DFT results

With r2SCAN meta-GGA, we obtain for Al$_2$FeCr (space group Fm$\bar{3}$m) a ratio of absorption cross-section to particle volume for a small sphere suspended in water at wavelengths of 400 to 700 nm of 14 μm²/μm³ and a ratio of absorption cross-section to particle volume for a small sphere suspended in water at wavelengths of 700 to 1350 nm of 9.5 μm²/μm³.
With r2SCAN meta-GGA, we obtain for NiTeSe$_2$ (space group R$\bar{3}$m) a minimum nickel–selenium bond distance d$_{min}$ of 2.43 Å and a minimum tellurium–selenium bond distance d$_{min}$ of 2.78 Å.